Calculated properties

PBEsol+DMFT gives Ba2TiSnS6 (space group R-3) a maximum PM-phase persistent d-shell moment of 0.000 Bohr magnetons and a largest instantaneous d-electron local moment of 1.446 Bohr magnetons.
PBEsol+DMFT predicts that Cu2ZnO4 (space group Fd-3m, #227) has a maximum PM-phase persistent d-shell moment of 1.641 Bohr magnetons and a largest instantaneous d-electron local moment of 1.719 Bohr magnetons.
PBEsol+DMFT predicts that Ba2CrO3F (space group P4/nmm, #129) has a maximum PM-phase persistent d-shell moment of 2.901 Bohr magnetons and a largest instantaneous d-electron local moment of 3.042 Bohr magnetons.
PBEsol+DMFT gives BaInFeF6 (space group P3m1) a maximum PM-phase persistent d-shell moment of 4.827 Bohr magnetons and a largest instantaneous d-electron local moment of 4.843 Bohr magnetons.